First-principles data

HSE06 gives ZnTaF6 (R-3m, rhombohedral) an average volume per atom of 21.6 Å³/atom.

r2SCAN gives Ni2Ge (Pnma) (no spin) an average volume per atom of 11.6 Å³/atom.

r2SCAN+rVV10 predicts that Bi2Hf5S13 (C2/m, monoclinic) has an average volume per atom of 25.3 Å³/atom.

PET-MAD-S 1.6 (machine-learned potential) predicts that LaIn2 (P6_3/mmc, hexagonal) (remark: doubtful: it relaxed to a cell whose proportions differ from the given one's by over 8%) has an average volume per atom of 27.8 Å³/atom.

r2SCAN predicts that Sc2BeB2C (P-6m2) has an average volume per atom of 10.1 Å³/atom.

r2SCAN gives Nb2AlC MAX phase (at a pressure of 6 GPa) an average volume per atom of 14.1 Å³/atom.

r2SCAN+U gives BaV2Cl6 (P-31m, trigonal) an average volume per atom of 27.4 Å³/atom.

r2SCAN gives Mo6BC2 (P-31m) an average volume per atom of 12.7 Å³/atom.